Computed values

ordered zinc-blende In0.5Ga0.5As, Au diffusing interstitially, q=+1; HSE06; migration energy barrier Em within the (0 0 1) plane 0.43 eV
CaF2 [Fm-3m], Au migration by the interstitial mechanism, fluorite-type, charge -1; HSE06 (remark: In r2SCAN a form with the displaced host atom further from the guest, or the host further rearranged, lies up to 0.6 eV below the lowest compact form; The lowest form's or the saddle's largest moves, in the smaller cell and then in HSE06, add up to over 0.8 Å, so HSE06's value is less sure); 2D migration barrier in the (1 1 1) plane 0.12 eV
corundum Al2O3, Be diffusing interstitially, q=+2; CCSD(T) embedded in RPA+ (remark: this method missed its lab check); migration barrier in all three dimensions 1.86 eV
ZnS, Be migration by the interstitial mechanism, zinc-blende, charge +2; r2SCAN (remark: this method missed its lab check); migration barrier in all three dimensions 1.29 eV
cubic Zr11Os4 [Fm-3m], Zr diffusing interstitially, path: the easiest; r2SCAN on a learned potential's paths; migration energy barrier 1.01 eV
ZnO, Zn diffusing interstitially, ion charge: 2, path: the easiest; r2SCAN on a learned potential's paths; migration energy barrier 0.33 eV
monoclinic ZrO2, Zr vacancy (Vac_Zr) diffusion, q=-4; RPA+ on r2SCAN's orbitals (remark: not checked against measurements); hopping barrier ΔEm for the second-shortest site-to-site jump (3.44 Å) 2.90 eV
SiC, Br migration by the interstitial mechanism, 3C, charge -1; RPA+ on HSE06's orbitals (remark: The final single points moved r2SCAN's barrier by -0.14 eV, so it depends on the k-points, or on which electronic state a run finds; The program warned of gap_may_close; this method missed its lab check); migration barrier in all three dimensions 1.22 eV
ordered zinc-blende Si0.5Ge0.5, Pd diffusing interstitially, q=0; RPA+ on HSE06's orbitals; migration barrier in all three dimensions 0.26 eV
bixbyite Y2O3, Sn diffusing interstitially, q=+4; HSE06; energy barrier for three-dimensional migration 1.77 eV
AlN, C diffusing interstitially, q=-2; HSE06 (remark: In r2SCAN a form with the displaced host atom further from the guest, or the host further rearranged, lies up to 0.1 eV below the lowest compact form); energy barrier for three-dimensional migration 1.90 eV